Simulation summary

r²SCAN with HSE06 band edges predicts that Sc vacancy in zircon-type ScVO4 in I41/amd has a transition level ε(+/−) measured from the VBM of 1.20 eV, a transition level ε(+/−) measured down from the CBM of 2.96 eV, a transition level ε(−/3−) measured from the VBM of 1.62 eV and a transition level ε(−/3−) measured down from the CBM of 2.54 eV.
r²SCAN+rVV10 gives NpPbTlCl₆ in P3̄1c, No. 163 a mean atomic volume of 33.4 A^3/atom.
r2SCAN predicts that AuSbO₃ in C2/m, No. 12 has an electron occupation of the 2p subshell per oxygen atom of 5.0 and a centroid of the occupied O 2p PDOS (EF = 0) of -5.10 eV.
PBE0 predicts that LiRbGeF₆ in P312, No. 149 has a computed E_gap of 9.42 eV.
r²SCAN+rVV10 gives Ga₂Cu₂Te₃S in C2, No. 5 a main component Vzz of the EFG tensor at Cu of -1.93 ×10²¹ V/m², a quadrupole asymmetry parameter for copper of 0.82, a modulus of the copper nuclear quadrupole coupling e²Qq/h of 10.2 MHz, a highest zero-field quadrupole resonance frequency of the Cu nuclei of 5.67 MHz, a main component Vzz of the EFG tensor at Ga of -0.85 ×10²¹ V/m² and a quadrupole asymmetry parameter for gallium of 0.88.
r2SCAN predicts that the interface between Zr₃Mn and amorphous HfO₂ (remark: a learned potential made the glass) has a vacuum WF of the gate electrode with the dielectric removed of 3.357 eV and a rigid work of separation of 3.763 J/m^2.
r2SCAN gives IrRh₂Y₃ in P3̄m1, No. 164 an interband ε2 at 3 eV of 7.5 and an interband ε2 at 5 eV of 11.
r2SCAN predicts that Zr₄PSe₅ in C2/m, No. 12 has a density of states at the Fermi level of 0.36 per eV per atom.
PET-OMAD-S+D3(BJ) (machine-learned potential) gives SnTiZrS₆ in P3m1, No. 156 (+1% uniaxial strain along [11-20]) a frequency of the lowest Γ-point optical mode (negative values denote imaginary frequencies) of 34.18 cm^-1.
HSE06 gives CdMg₂O₃ in P3̄m1, No. 164 a magnetic moment per atom of 0.00 μ_B/atom.
r2SCAN predicts that Ga₃Ni₂Ti₃ in P6̄2m, No. 189 has a density of states at the Fermi level of 0.64 per eV per atom.
r2SCAN gives Pr2Zr2O7 in Fd-3m (remark: 4f levels left out) an energy above the hull (EAH) of 0.0 meV per atom and a ρ of 6.14 g/cm3. In experiments on it, the density is 6.27 g/cm³.
r2SCAN gives Co₂Ta₂Ti₃ in C2/m, No. 12 a plasma energy ħω_p of 2.71 eV, a √⟨v_F²⟩ of 2.70 ×10⁵ m/s, a ρλ of 19.6 ×10⁻¹⁶ Ω m², a minimum plasma frequency of 2.08 eV, a maximum plasma frequency of 3.19 eV and a product of resistivity and electron mean free path along the most favourable axis of 14.9 ×10⁻¹⁶ Ω m².
r2SCAN gives Al₆GaP₂As₅ in Imm2, No. 44 a computed smallest direct gap of 1.768 eV.
r2SCAN gives SrCa2MgNi in P4/mmm a magnetic moment per atom of 0.11 μ_B/atom.
r²SCAN+rVV10 shifted to the HSE06 gap predicts that PtHI in Ama2, No. 40 has a computed energy difference ΔE (absorption onset minus band gap) of 0.21 eV, a direct absorption edge (α = 10 μm⁻¹) of 2.52 eV, a direct absorption coefficient at 589 nm of 0.00 per μm and an ideal PCE at 0.5 μm absorber thickness (direct transitions only) of 14.0 %.
r²SCAN+rVV10 predicts that Ga₂Ba₂As₂P in C2/m, No. 12 has a resistivity–mean free path product along the worst axis of 363 ×10⁻¹⁶ Ω m².
r2SCAN predicts that Ni3Si in Pm-3m (remark: metallic, and in good metals electrons carry most of the heat) has an electronic contribution to the thermal conductivity at 300 K (Wiedemann–Franz law) of 20 W/mK, a bulk/shear modulus ratio of 2.06, a longitudinal sound velocity of 6.98 km/s, a speed of sound (transverse waves) of 3.79 km/s, a Debye-averaged speed of sound of 4.23 km/s, a Debye temperature θD of 577 K and a minimum phonon thermal conductivity of 1.7 W/mK.
SevenNet-0+D3(BJ) (machine-learned potential) gives Al₂InB₂As₅ in Cm, No. 8 (remark: without LO-TO splitting) a highest optical phonon frequency at Γ of 600 cm^-1.
r2SCAN gives Ir₃LaBa₂O₁₂ in R3̄m, No. 166 a volume scaling exponent of the magnetic moment of 0.59 and an inverse volume compressibility of 113 GPa.
r²SCAN+rVV10 predicts that bilayer HfS3 (remark: this method failed a lab check: work of separation) has an energy per unit area required to separate the layers of 0.330 J/m^2.
r²SCAN+U+rVV10 predicts that Fr3Fe2Cl9 in P63/mmc has a magnitude of the Fe spin magnetic moment with spin-orbit coupling of 4.01 μ_B.
r2SCAN gives Ca2CoZnN in P4/mmm an interband ε2 at 0.5 eV of 43, an interband ε2 at 0.75 eV of 30, an interband ε2 at 1 eV of 25, an interband ε2 at 1.25 eV of 18, an interband ε2 at 1.5 eV of 13 and an interband ε2 at 2 eV of 8.9.
r2SCAN predicts that Mg8GeSi3O16 in P-4m2 has a bulk elastic modulus of 187 GPa.